Q: What does r2SCAN meta-GGA give for the (01-15) surface of Ca3MgTe4 in R-3m?
A: The surface energy is 0.41 J/m2.

Task: estimate the r2SCAN meta-GGA result for the (0 0 1) surface plane of triclinic Rb2Te3O7 in #2.
Answer: surface energy 0.18 J/m2

Task: estimate the r2SCAN meta-GGA result for the (0 1 0) surface plane of orthorhombic Pd3HfSc2Ge3 in #38 (t_film = 17.4 Å).
Answer: surface energy 1.77 J/m2

Task: estimate the r2SCAN meta-GGA result for the (1 1 0) surface plane of tetragonal AlNb6Ta in #139.
Answer: surface energy 2.28 J/m2

Task: estimate the r2SCAN meta-GGA result for the (2 1 1) surface plane of cubic RuCr2 in #227.
Answer: surface energy 2.45 J/m2

Task: estimate the DFT (PBEsol) result for the (100) surface of Zr6As2O in C2/m.
Answer: surface energy 1.86 J/m2

Q: What does r2SCAN meta-GGA give for the (101) surface of Ca2PdZn2 in Immm (ending in half a plane of Zn over Ca)?
A: The surface energy is 0.93 J/m2.

Q: What does r2SCAN+rVV10 give for the (102) surface of Zn2PI in I-42d?
A: The surface energy is 0.61 J/m2.